Calculated properties

- hexagonal Ni2GdCaP2 in No. 194: r²SCAN worst-axis resistivity scaling figure of merit ρ0 × λ 179 ×10⁻¹⁶ Ω m², transport spin polarisation 3 %
- tetragonal AlMg3Sr4 in No. 123: r²SCAN worst-axis resistivity scaling figure of merit ρ0 × λ 23.4 ×10⁻¹⁶ Ω m²
- orthorhombic Al2GaCo in No. 63: r²SCAN worst-axis resistivity scaling figure of merit ρ0 × λ 35.3 ×10⁻¹⁶ Ω m²
- tetragonal AuPd14Y in No. 123: r²SCAN worst-axis resistivity scaling figure of merit ρ0 × λ 11.7 ×10⁻¹⁶ Ω m²
- tetragonal Fe2WV3 in No. 123: r²SCAN worst-axis resistivity scaling figure of merit ρ0 × λ 8.89 ×10⁻¹⁶ Ω m², transport spin polarisation -9 %
- K3Cu2PdBr9 in P-3m1: r²SCAN+U+rVV10 worst-axis resistivity scaling figure of merit ρ0 × λ 58.1 ×10⁻¹⁶ Ω m²
- tetragonal Al4PtPd3Ca2 in No. 115: r²SCAN worst-axis resistivity scaling figure of merit ρ0 × λ 21.8 ×10⁻¹⁶ Ω m²
- monoclinic Zn2Sr3Ge2 in No. 12: r²SCAN worst-axis resistivity scaling figure of merit ρ0 × λ 62.6 ×10⁻¹⁶ Ω m²
- Sr2Ir2CuSi3 in Amm2: r²SCAN worst-axis resistivity scaling figure of merit ρ0 × λ 26.3 ×10⁻¹⁶ Ω m²
- monoclinic Al4In2La3 in No. 12: r²SCAN worst-axis resistivity scaling figure of merit ρ0 × λ 30.4 ×10⁻¹⁶ Ω m²
- tetragonal Cu12Pt3Ni in No. 123: r²SCAN worst-axis resistivity scaling figure of merit ρ0 × λ 9.75 ×10⁻¹⁶ Ω m²
- orthorhombic AlCu4Y in No. 65: r²SCAN worst-axis resistivity scaling figure of merit ρ0 × λ 11.9 ×10⁻¹⁶ Ω m²
- Zr2Co2Ni in C2/c: r²SCAN worst-axis resistivity scaling figure of merit ρ0 × λ 30.2 ×10⁻¹⁶ Ω m²
- monoclinic InZn2Sr2 in No. 15: r²SCAN worst-axis resistivity scaling figure of merit ρ0 × λ 33.9 ×10⁻¹⁶ Ω m²
- Sr2AuSn3 in Fmmm: r²SCAN worst-axis resistivity scaling figure of merit ρ0 × λ 130 ×10⁻¹⁶ Ω m²
- monoclinic Zn4Rh2Ca3 in No. 12: r²SCAN worst-axis resistivity scaling figure of merit ρ0 × λ 31.2 ×10⁻¹⁶ Ω m²
- tetragonal Ga3Rh2 in No. 139: r²SCAN worst-axis resistivity scaling figure of merit ρ0 × λ 32.7 ×10⁻¹⁶ Ω m²
- tetragonal Ga2NiMn in No. 123: r²SCAN worst-axis resistivity scaling figure of merit ρ0 × λ 10.8 ×10⁻¹⁶ Ω m², transport spin polarisation 34 %
- orthorhombic Ni17Ca5Ge8 in No. 38: r²SCAN worst-axis resistivity scaling figure of merit ρ0 × λ 52.9 ×10⁻¹⁶ Ω m²
- Mg2Rh5ZnB2 in P4/mbm: r²SCAN worst-axis resistivity scaling figure of merit ρ0 × λ 26.2 ×10⁻¹⁶ Ω m²
- monoclinic ZnAu4Ti in No. 12: r²SCAN worst-axis resistivity scaling figure of merit ρ0 × λ 28.5 ×10⁻¹⁶ Ω m²
- orthorhombic PtRhCoHf in No. 47: r²SCAN worst-axis resistivity scaling figure of merit ρ0 × λ 17.1 ×10⁻¹⁶ Ω m², transport spin polarisation -32 %
- tetragonal Ga2Rh4ScY in No. 123: r²SCAN worst-axis resistivity scaling figure of merit ρ0 × λ 51.9 ×10⁻¹⁶ Ω m²
- monoclinic Mo4VTi in No. 12: r²SCAN worst-axis resistivity scaling figure of merit ρ0 × λ 10.9 ×10⁻¹⁶ Ω m²
- tetragonal Zn2Cu5Si in No. 139: r²SCAN worst-axis resistivity scaling figure of merit ρ0 × λ 9.04 ×10⁻¹⁶ Ω m²
- rhombohedral Al2Cu15Y2 in No. 166: r²SCAN worst-axis resistivity scaling figure of merit ρ0 × λ 13.5 ×10⁻¹⁶ Ω m²
- orthorhombic PtIrRuNb in No. 47: r²SCAN worst-axis resistivity scaling figure of merit ρ0 × λ 13.6 ×10⁻¹⁶ Ω m²
- orthorhombic Ga3Ag5 in No. 71: r²SCAN worst-axis resistivity scaling figure of merit ρ0 × λ 17.5 ×10⁻¹⁶ Ω m²
- hexagonal MnCrP in No. 189: r²SCAN worst-axis resistivity scaling figure of merit ρ0 × λ 42.7 ×10⁻¹⁶ Ω m², transport spin polarisation 7 %
- EuNi2Ge2 in I4/mmm: r²SCAN worst-axis resistivity scaling figure of merit ρ0 × λ 15.3 ×10⁻¹⁶ Ω m²
- monoclinic AuLiK3O4 in No. 15: r²SCAN worst-axis resistivity scaling figure of merit ρ0 × λ 138 ×10⁻¹⁶ Ω m², transport spin polarisation -100 %
- orthorhombic PdWV2 in No. 65: r²SCAN worst-axis resistivity scaling figure of merit ρ0 × λ 20.2 ×10⁻¹⁶ Ω m²